Dy3ONS2 (C2/m); r²SCAN (remark: 4f levels left out); E_hull: 7 meV atom⁻¹; crystal density: 7.15 g/cc
monoclinic H4B2O4 (P2_1/c, No. 14); r2SCAN+rVV10; E_hull: 187 meV atom⁻¹; E_coh per atom: 4.78 eV per atom; crystal density: 1.78 g/cc
monoclinic Li2CoGeS4 (Pc, No. 7); r²SCAN; E_hull: 0.0 meV atom⁻¹; E_coh per atom: 3.86 eV per atom; crystal density: 2.86 g/cc; vs lab value: Li2CoGeS4 (orthorhombic): density 2.872 g/cm³ (calculated from X-ray cell)
Fe4O2(O3)(AsO4)3(O2)2 (Cmm2); r2SCAN+U; E_hull: 107 meV atom⁻¹; crystal density: 2.50 g/cc